First-principles data

MgTe3O8 in C2/c; HSE06; conventional cell volume (Z = 4): 601.0 Å³; volume per atom: 12.52 Å³
CuRuNb2 in P4/mmm; r2SCAN; conventional cell volume (12 atoms): 184.0 Å³
Ta$_{2}$ZrVN$_{4}$ in P4mm, #99; r2SCAN+rVV10 (remark: not the ground state; doubtful); conventional cell volume: 84.29 Å³; number of formula units Z: 1; volume per atom: 10.54 Å³
SnSSe in P-3m1, #164; PBE+D3(BJ); conventional cell volume: 138.1 Å³; number of atoms in the cell: 6
InGa$_{3}$NAs$_{3}$ in P3m1, #156; PET-OMat-S (machine-learned potential); conventional cell volume: 176.7 Å³; number of atoms in the cell: 8
Y4BiS3 in I4/mmm; vdW-DF3-opt1; conventional cell volume: 372.9 Å³; number of formula units Z: 2
Nb3Pd in Pm-3n; r2SCAN; conventional cell volume (Z = 2): 138.6 Å³
C$_{6}$H$_{3}$N$_{5}$ in P2$_{1}$/c, #14; r2SCAN+rVV10; conventional cell volume: 609.3 Å³; number of atoms in the cell: 56